GFN1-xTB (tight binding) gives GaAl5P6 (Pm, no. 6) a unit cell volume (12 atoms) of 259.0 Å³. r2SCAN predicts that Pt3Cd2In2 (R-3m) has a unit cell volume (hexagonal axes) of 402.6 Å³, a number of formula units Z of 3 and a volume per atom of 19.17 Å³. r2SCAN predicts that aluminum trifluoride (AlF3) (P-1, no. 2) has a unit cell volume of 348.2 Å³ and a number of formula units Z of 8. PBE+D3(BJ) predicts that Mo2SSe3 (C2/m) has a unit cell volume (24 atoms) of 458.6 Å³. SevenNet-l3i5 (machine-learned potential) predicts that MgCdZn4O6 (Cm, no. 8) has a unit cell volume (Z = 2) of 313.7 Å³ and a volume per atom of 13.07 Å³. AM05 predicts that AgSbO2 (R-3m) has a unit cell volume (hexagonal axes) of 183.2 Å³, a number of atoms in the cell of 12 and a volume per atom of 15.27 Å³. r2SCAN gives bismuth scandate (BiScO3) (Pna21, no. 33) a unit cell volume of 269.8 Å³ and a number of formula units Z of 4. r2SCAN gives L21 Rh2CuSn a unit cell volume of 233.0 Å³, a number of formula units Z of 4 and a volume per atom of 14.56 Å³.